{"compound": "Sc5Si2Bi2", "space_group": "Cmce, #64", "method": "r²SCAN", "avg. Bader vol. (Sc) [Å³]": 12.4, "avg. Bader vol. (Si) [Å³]": 29.2, "avg. Bader vol. (Bi) [Å³]": 40.1}